{"compound": "EuCd₂P₂", "space_group": "P3̄m1", "method": "BEEF-vdW", "spin moment per Eu atom [μ_B]": 6.84}